Calculated properties

InHf3N2 (space group P63/mmc), dilute H solute by r²SCAN -> ΔH_sol(H on N site) -0.08 eV, E_sol(H_N) at the solubility limit 0.72 eV, volume change per H atom substituting for N 1.8 Å^3
monoclinic Y₆SbSe₅ (space group C2/m, monoclinic) by r²SCAN+rVV10 -> ε″ (interband, 0.5 eV) 56, ε″ (interband, 0.75 eV) 22, ε″ (interband, 1 eV) 8.1, ε″ (interband, 1.25 eV) 4.4, ε″ (interband, 1.5 eV) 3.0, ε″ (interband, 2 eV) 2.0
orthorhombic MoO₃(100) covered by tetragonal ZrAl₃(101) by r²SCAN+rVV10 with HSE06 band edges (remark: this method failed a lab check: a barrier's change between two metals on one substrate) -> electron Schottky barrier 0.201 eV, hole Schottky barrier 3.00 eV
triclinic Cu₂NiSnS₄ (space group P1, triclinic) by r²SCAN -> max. atomic-sphere spin moment ms 1.22 μ_B
monoclinic Pd₈Pt₂Ga (31-1) (space group C2/m, monoclinic) by r²SCAN -> WF 5.0 eV
LaScMgZn (space group P4mm) by r²SCAN -> CIE L* 83, a* coordinate in CIELAB color space 1, CIELAB b* 3, chroma in the CIE L*a*b* colour space 3
orthorhombic RuSi (101) (space group Pnma, orthorhombic) by r²SCAN -> γ_surf 2.2 J m-2
Fe3Rh4Ir (space group Pmma) by r²SCAN -> mean Bader atomic volume of iron 10.2 Å^3, mean Bader atomic volume of rhodium 15.0 Å^3, mean Bader atomic volume of iridium 16.0 Å^3
CaCo2Si2 (space group I4/mmm) by r²SCAN -> energy below which phonons contribute half of the electrical resistivity at 77 K 20 meV
orthorhombic ordered ZrGa₀.₇₅Al₀.₂₅ (space group Pmm2, orthorhombic) by r²SCAN -> unscreened Drude ħω_p 3.91 eV, minimum unscreened plasma energy over polarizations 2.85 eV, first (lowest) plasmon energy 15.76 eV, solar-weighted absorptance of an optically thick sample 49 %, visible light transmission (VLT) through a 10 nm film 36 %, width of the hyperbolic region 0.00 eV
cubic CoPt₇ (space group Fm-3m, cubic) by r²SCAN -> vibrational Helmholtz free energy at 50 K 23 meV atom⁻¹, vibrational Helmholtz free energy at 100 K 17 meV atom⁻¹, vibrational Helmholtz free energy at 200 K -7 meV atom⁻¹, vibrational Helmholtz free energy at 298 K -42 meV atom⁻¹, vibrational Helmholtz free energy at 600 K -196 meV atom⁻¹, vibrational Helmholtz free energy at 1000 K -459 meV atom⁻¹
hexagonal NbMnSi (space group P-62m, hexagonal) by r²SCAN -> maximum atomic magnetic moment μ_max 2.82 μ_B, magnetic polarization J 0.00 T, absolute value of the spin polarization at EF 0.00 %, ferromagnetic stabilization energy relative to the lowest competing magnetic order -80 meV per magnetic atom
monoclinic LaLu₃S₆ (space group P2₁/m, monoclinic) by r²SCAN -> volume 23 Å3/atom
tetragonal RbIrTaO₆ (space group P4₁22, tetragonal) by HSE -> calculated VBM–CBM gap 1.7 eV
monoclinic Bi₁₄O₂₀(SO₄) (space group Cm, monoclinic) by r²SCAN -> hole effective mass mh* at 13° from the (100) normal 8.6 m_0, hole effective mass along the b axis 12 m_0, hole mass 13° off the c-axis 17 m_0
monoclinic Tl₃PmBi₂S₆ (space group C2/m, monoclinic) by r²SCAN+rVV10 (remark: 4f levels left out) -> hull distance 0.0 meV atom⁻¹, mass density 7.03 g/cm3, formation energy with SOC -0.822 eV per atom
tetragonal Fe₈Al (space group I4/mmm, tetragonal) by r²SCAN -> lowest Γ-point phonon frequency excluding acoustic modes (imaginary reported as negative) 109.9 cm⁻¹
tetragonal BeZn₃Se₄ (space group I-42m, tetragonal) by HSE -> cell length a 5.565 Å, unit-cell parameter c 11.09 Å, mass density 5.039 g/cm3, avg. NN distance rNN 2.331 Å
monoclinic MgCrSnCl₆ (space group Cc, monoclinic) by r²SCAN+U+rVV10 -> magnetization M 0.4 μ_B/atom
rhombohedral BiNi₂InO₆ (space group R3, rhombohedral) by r²SCAN+U -> Ps 87.2 μC cm⁻², upper bound on the polarization switching barrier 225 meV atom⁻¹, upper limit on the depth of the polar energy well 70.6 meV atom⁻¹, upper bound on the theoretical polarization switching field 119 MV/cm, energy of the nonpolar reference structure relative to the polar phase 70.6 meV atom⁻¹
Mg3Al4Mo(HPO4)4(PO4)4·8H2O (space group P1) by PBE0 -> calculated VBM–CBM gap 2.4 eV
orthorhombic Mn₂FeSi (space group Pmmm, orthorhombic) by r²SCAN -> absorptive part ε2 of the interband dielectric function averaged from 800 to 2500 nm 41
rhombohedral RbTlAl₂Br₈ (space group R-3, rhombohedral) by r²SCAN+rVV10 shifted to the HSE06 gap -> photon energy at which the direct absorption coefficient reaches 1 μm⁻¹ 5.21 eV, calculated optical absorption onset relative to Eg 0.17 eV, photon energy at which the direct absorption coefficient reaches 10 μm⁻¹ 5.53 eV, α_direct at λ = 589 nm 0.00 per μm, ideal solar cell efficiency η (thickness L = 0.5 μm, direct absorption) 0.0 %
NaLiSn2Br6 (space group R3), on the lattice of NaLiSn2Cl6 by HSE (remark: without LO-TO splitting) -> highest Γ-point phonon frequency 236 cm⁻¹
Y10Ge3As3 (space group P-62m) by r²SCAN -> wavelength of the reflectance dip 500 nm, reflectivity at the bottom of the spectral dip 38 %
monoclinic V₂MoO₈ (space group C2, monoclinic) by r²SCAN -> mass density 3.822 g/cm3, avg. NN distance rNN 1.716 Å, cell length a 7.115 Å, lattice parameter b 7.901 Å, unit-cell parameter c 10.23 Å, cell angle beta (conventional cell) 100.1 degrees
triclinic C₉H₂₁CuIN₃ (space group P-1, triclinic) by r²SCAN+SOC -> spin-splitting energy ΔE (VB) 0.00 meV, VB spin-splitting coefficient α 0.00 eV Å, conduction-band spin splitting 0.00 meV, coefficient α of the linear-in-k spin splitting in the conduction band 0.00 eV Å
orthorhombic K₂S₃(100) covered by cubic Au(110), lattice match 2 by r²SCAN+rVV10 (remark: this method failed a lab check: work of separation) -> ideal work of separation (W_sep) 0.888 J m-2
orthorhombic CsRb₂VSe₃S (space group Pnma, orthorhombic) by r²SCAN+rVV10 -> rigidity modulus 10 GPa, Young's modulus of elasticity 27 GPa
Mn3CoSi4 (space group R3) by r²SCAN -> volume 11 Å3/atom
tetragonal MgPd₆In (space group I4mm, tetragonal) by r²SCAN -> nearest-neighbour bond length d(Mg–Pd) 2.76 Å, shortest Pd–Pd distance 2.76 Å, nearest-neighbour bond length d(Pd–In) 2.80 Å
tetragonal ordered BeTe₀.₈S₀.₂ (space group I-4, tetragonal) by r²SCAN+rVV10 -> bulk modulus B 67 GPa